Simulation summary

[r²SCAN+U] K3CaPu2O6 (space group C2/m): spin polarisation of current = 100 %
[r²SCAN+U+rVV10] copper plutonium bromide (Cu5PuBr12) (space group No. 12): spin polarisation of current = 70 %
[r²SCAN+rVV10] tantalum molybdenum sulfide (Ta4MoS10) (space group No. 8): spin polarisation of current = 79 %
[r²SCAN+U] calcium iron oxide (Ca2FeO4) (space group No. 55): spin polarisation of current = 100 %